tetragonal niobium tetratelluride (NbTe4) (No. 124) by AM05 => volume of the unit cell 296.5 Å³, number of atoms in the cell 10
monoclinic Cs3LaSm2Te6 (No. 12) by r2SCAN+rVV10 => volume of the unit cell (24 atoms) 984.5 Å³, volume per atom 41.02 Å³
tetragonal RbNaMg2Bi2 (No. 99) by r2SCAN => volume of the unit cell 202.2 Å³, number of atoms in the cell 6
Zr7TaN8 (P-6m2) by r2SCAN => volume of the unit cell (Z = 1) 189.8 Å³, volume per atom 11.86 Å³
trigonal ordered InP0.5As0.5 (No. 156) by LAK => volume of the unit cell (4 atoms) 113.4 Å³
KAgNb4P2S20 (P1) by HSEsol => volume of the unit cell (28 atoms) 653.0 Å³
β-lead dioxide by HSE06 => volume of the unit cell (Z = 2) 83.28 Å³, volume per atom 13.88 Å³
Ca2PtPd (P4/mmm) by PBEsol => volume of the unit cell (Z = 1) 81.53 Å³, volume per atom 20.38 Å³
rhombohedral ordered Cd0.5Hg0.5Se (No. 160) by PBE => volume of the unit cell (hexagonal axes, 12 atoms) 366.5 Å³
rhombohedral CsSiI3 (No. 160) by r2SCAN => volume of the unit cell (hexagonal axes, 15 atoms) 650.5 Å³, volume per atom 43.37 Å³
orthorhombic Ti8Rh7Al15 (No. 44) by r2SCAN => volume of the unit cell (Z = 2) 897.6 Å³
monoclinic NbPt3S6Se2 (No. 10) by GFN1-xTB (tight binding) => volume of the unit cell (12 atoms) 205.5 Å³
cubic Sr3Al2Mo3O6N6 (No. 206) by r2SCAN => volume of the unit cell 2117 Å³, number of formula units Z 8
monoclinic SrCaSn2TeS3 (No. 6) by HSE06 => volume of the unit cell 230.0 Å³, number of atoms in the cell 8
monoclinic ZrNb3Pd4Ga4 (No. 8) by r2SCAN => volume of the unit cell 379.8 Å³, number of atoms in the cell 24
Ti2AlC MAX phase by LDA => volume of the unit cell 106.4 Å³, number of formula units Z 2, volume per atom 13.30 Å³